Computed values

With DFT-r2SCAN, we obtain for RuS2 (Pnnm) a cell volume V (Z = 2) of 92.14 Å³ and a volume per atom of 15.36 Å³.

With DFT-PBEsol, we obtain for K5HBr4 (I4/mmm) a cell volume V (20 atoms) of 670.2 Å³.

With DFT-r2SCAN, we obtain for rutile SnO2 (P42/mnm) a cell volume V of 72.54 Å³ and a number of formula units Z of 2.

Calculations on RbLuSe2 (R-3m) with DFT-r2SCAN yield a cell volume V (hexagonal axes, 12 atoms) of 353.2 Å³.